{"formula": "PbCGe2Si6", "sg": "Cm", "xc": "r²SCAN", "C–neighbour distance averaged over the 4 closest atoms [Å]": 2.032, "Pb–neighbour distance averaged over the 4 closest atoms [Å]": 2.603}